Computed values

Crystal & Space group & System & Functional & Result \\
\hline
ordered Cd$_{0.8}$Hg$_{0.2}$S$_{0.8}$Te$_{0.2}$ & Cm, no. 8 & -1.6% biaxial strain in the (001) plane & Stillinger-Weber (force field) & energy relative to the unstrained cell 4.637 meV/atom; mean in-plane stress, positive in tension -1.788 GPa \\
Ag4CuCd7In4Se15At & P1 & (010) surface & DFT-r2SCAN & surface energy 0.34 J/m2 \\
Br$_6$InSbTl$_2$ & R3, no. 146 & - & r²SCAN+rVV10 & mean Bader basin volume (Tl) 34.2 Å³; mean Bader basin volume (In) 28.6 Å³; mean Bader basin volume (Sb) 21.8 Å³; mean Bader basin volume (Br) 37.2 Å³ \\
GePb$_4$S$_5$ & I4, no. 79 & -2.4% biaxial strain in the (001) plane & r²SCAN+rVV10 & volume 24.1 Å³/atom \\
MgMnPdPt & I-4m2 & - & DFT-r2SCAN & states at the Fermi level 0.22 per eV per atom \\
(CO2)(Cl2) & C2/m & - & r²SCAN+rVV10 & electron effective mass 9.10 m_e \\
AgCr$_2$O$_8$Pa & I$\bar{4}$m2, no. 119 & - & DFT-r2SCAN & other spins edge below the valence band top 1.02 eV; other spins edge above the conduction band bottom 0.05 eV \\
Ca$_2$Ni$_3$O$_8$ & P4$_3$32, no. 212 & - & r²SCAN+U+rVV10 & magnetic moment 0.00 μB/atom \\
CaSe$_3$Sr$_2$ & P$\bar{3}$m1, no. 164 & at 600 K & r²SCAN+rVV10 & cubic forces at classical thermal displacements percent of harmonic 25; four phonon percent of heat carrying phonons scattering 21; tunnelling percent of conductivity 5 \\
In$_2$LaY$_3$ & Pmc2$_1$, no. 26 & - & DFT-r2SCAN & field gradient Vzz (La) 9.32 ×10²¹ V/m²; field gradient's asymmetry (La) 0.09; quadrupole coupling size (La) 46.4 MHz; highest NQR line (La) 9.94 MHz \\
half-Heusler FeTeTi & - & - & DFT-r2SCAN & formation energy -0.41 eV/atom \\
(130)-oriented Ru$_{4}$PrB$_{4}$ surface & P4$_{2}$/n & - & DFT (LDA) & work function 4.81 eV \\
Ca$_4$InRu & C2/c, no. 15 & - & DFT-r2SCAN & formation energy -0.18 eV/atom \\
MnPd$_3$Pt$_{12}$ & P4/mmm, no. 123 & - & DFT-r2SCAN & magnetic moment 0.10 μB/atom \\
AgC$_2$LaO$_6$ & C2/c, no. 15 & n-type carriers & r²SCAN with spin–orbit coupling & Seebeck coefficient at 300 K (doping 1e+18 per cm³) -472 μV/K; Seebeck coefficient at 300 K (doping 1e+19 per cm³) -277 μV/K; Seebeck coefficient at 300 K (doping 1e+20 per cm³) -108 μV/K; Seebeck coefficient at 300 K (doping 1e+21 per cm³) -24 μV/K \\
Cd$_3$S$_2$Te(10$\bar{1}$0) & P6$_3$mc, no. 186 & 11.1 Å film & DFT-HSE06 & surface energy 0.22 J/m2 \\
FeO$_6$Ra$_2$Ta & Fm$\bar{3}$m, no. 225 & - & r²SCAN+U & energy above hull 0.0 meV/atom; density 9.36 g/cm³; formation energy with spin-orbit coupling -2.886 eV/atom \\
CaLaPdRh & Amm2, no. 38 & - & DFT-r2SCAN & plasma frequency 1.91 eV; rms Fermi velocity 4.55 ×10⁵ m/s; resistivity times mean free path 65.2 ×10⁻¹⁶ Ω m²; lowest plasma frequency 1.46 eV; highest plasma frequency 2.53 eV; resistivity times mean free path along best axis 39.2 ×10⁻¹⁶ Ω m² \\
ordered Ga$_{0.625}$Al$_{0.375}$Se$_{0.625}$S$_{0.375}$ & P3m1, no. 156 & at 1.5 GPa & HSE06+D3(BJ) & computed band gap 1.56 eV \\
B$_2$BaHfO$_6$ & R$\bar{3}$c, no. 167 & $\mathrm{Si_{B}}$ center & DD-RSH-CAM & transition level above valence band (+1/0) 5.15 eV; transition level below conduction band (+1/0) 3.53 eV; transition level above valence band (0/-1) 5.78 eV; transition level below conduction band (0/-1) 2.90 eV \\
AlBa$_2$F$_{11}$V$_2$ & P3$_2$, no. 145 & - & r²SCAN+U & electron effective mass 1.30 m_e \\
AlCaO$_4$Pr & Cmcm, no. 63 & - & DFT-r2SCAN & density 5.44 g/cm³; energy above competing phases 25 meV/atom \\
Co$_2$GaMg & P4/mmm, no. 123 & - & DFT-r2SCAN & quadrupole coupling size (Co) 14.8 MHz; highest NQR line (Co) 3.13 MHz; field gradient Vzz (Ga) 2.75 ×10²¹ V/m²; field gradient's asymmetry (Ga) 0.00; quadrupole coupling size (Ga) 11.4 MHz; highest NQR line (Ga) 5.69 MHz \\
BiP$_2$Sr$_4$ & I$\bar{4}$2d, no. 122 & - & r²SCAN+rVV10 & colour CIELAB (L*) 57; colour CIELAB (a*) -4; colour CIELAB (b*) -16; colour CIELAB (C*) 16 \\